With rVV10, we obtain for a 2D form of monoclinic NbFeS₅ (P2₁/m, no. 11) (2-layer-thick film) a cleavage energy of 0.45 J/m².
Calculations on a 2D form of monoclinic MgBrAt (C2/m, no. 12) (1 layer thick) with PET-MAD-S 1.6+D3(BJ) (machine-learned potential) yield a cleavage energy of 0.18 J/m².